GFN1-xTB (tight binding) predicts that Ge in P2_1/m has a conventional cell volume of 250.1 Å³ and a number of atoms in the cell of 10. GGA-PBE predicts that Pt3ZnS4O2 in Amm2 has a cell volume V of 322.4 Å³ and a number of formula units Z of 2.